First-principles data

rhombohedral O₂₄P₆Sn₅ [R3̄, rhombohedral]
functional: r2SCAN meta-GGA
unit-cell volume (hexagonal axes): 1408 Å³
number of formula units Z: 3